First-principles data

formula  space group  system  theory  remark  result
(N2H6)(C2O2N8)  P-1  -  r2SCAN+rVV10  -  theoretical smallest direct gap 3.54 eV
Pb4Mg2S3Se3  C2/m  -  PBEsol  -  lowest Γ-point phonon frequency excluding acoustic modes (imaginary reported as negative) -58.39 1/cm
TmCrCl6  C2  -  r2SCAN+U+rVV10  4f levels left out  E_hull 15 meV atom⁻¹; D_calc 3.57 g cm⁻³; net magnetisation without the 4f contribution 3 μB per formula unit
Zn2SiO4 phase III  -  Zn monovacancy, under the most favorable growth conditions for the defect  r2SCAN with HSE06 band edges  -  formation energy at the VBM for charge state +2 4.83 eV; formation energy at the VBM for charge state -1 5.88 eV; formation energy at the VBM for charge state -2 8.24 eV
LaMgGeH  P4/nmm  -  r²SCAN  -  R at λ = 450 nm 56 %; R at λ = 550 nm 52 %; R at λ = 633 nm 51 %; R at λ = 650 nm 51 %
ordered In0.8Al0.2Sb  I-4m2, tetragonal  (100) surface plane, slab thickness = 4.6 Å  HISS  -  theoretical Eg 1.8 eV
C8H10Br3Cu2NO2  P-1, triclinic  -  r2SCAN+rVV10  -  E_hull 188 meV atom⁻¹; cohesion energy 4.44 eV atom⁻¹; D_calc 2.77 g cm⁻³
BaSb3  C2/m, monoclinic  p-type carriers  r2SCAN with spin–orbit coupling  The undoped crystal's own electrons and holes change the coefficient by 10 μV/K or more up to 10²⁰ per cm³ at 300 K, up to 10²⁰ at 600 K and up to 10²¹ at 900 K, and the second set's often at heavier doping and lower temperature too. Those values, of which some even have their sign reversed, hang on the overlap, and on giving electrons and holes the same relaxation time. r2SCAN can close a real gap. HSE06 gives these bands no gap  maximum PF/τ at room temperature 0.11 ×10¹⁰ W/(m K² s); maximum PF/τ at 600 K 0.24 ×10¹⁰ W/(m K² s); maximum PF/τ at 900 K 0.51 ×10¹⁰ W/(m K² s)
LiCu2VS3Se  Cm, monoclinic  -  r2SCAN+SOC  -  cell volume per atom 22 Å3/atom
Eu2ZnH6  P-3m1  -  HSEsol  -  maximum site-projected spin moment 6.706 Bohr magnetons
ScFeC2  P63/mmc  double counting: fixed, bands: pbesol, kelvin: 300  PBEsol+DMFT at 300 K with a fixed double counting, paramagnetic  -  PM-state E_gap (DMFT) 0.0 eV; effective mass enhancement from dynamical mean-field theory 2.26; γ_DMFT per f.u. 17.6 mJ/(mol K²); max. long-lived local moment mz (DMFT, PM phase) 0.70 Bohr magnetons; largest instantaneous local magnetic moment along one axis from DMFT 1.95 Bohr magnetons
KPbPu2Br8  P2/m  -  r2SCAN+rVV10  -  cell volume per atom 36 Å3/atom
MgPdPtGa  F-43m, cubic  -  r²SCAN  -  reflectance trough wavelength 430 nm; R_min at the reflectivity dip 30 %
monoclinic AlNbO4  C2/m, monoclinic  -  r²SCAN  -  electron DOS effective mass 3.0 m_0; conduction band effective density of states Nc at room temperature 1.3e+20 cm^-3; energy separation between the two lowest conduction bands 0.07 eV; hole effective mass 7.2 m_0; effective hole mass for density of states calculations 10 m_0; effective DOS Nv (T = 300 K) 8.3e+20 cm^-3
LaRhIn  P-62m, hexagonal  -  r²SCAN  -  αV/3 at room temperature 14.2 ×10⁻⁶ K⁻¹; average linear CTE (300–1000 K) 14.4 ×10⁻⁶ K⁻¹; coefficient of thermal expansion at room temperature in the full quasiharmonic approximation 15.8 ×10⁻⁶ K⁻¹; mean Gruneisen coefficient γ(300 K) 2.14; rate of pressure rise with temperature at constant volume at room temperature 3.8 MPa/K; zero-point lattice expansion ΔV/V 0.30 % of volume
MoGe2  Pnma, orthorhombic  dilute solid solution of sulfur  r²SCAN  it replaces Ge  ΔH_sol at saturation 1.78 eV; volume change ΔV -1.9 Å³ per solute atom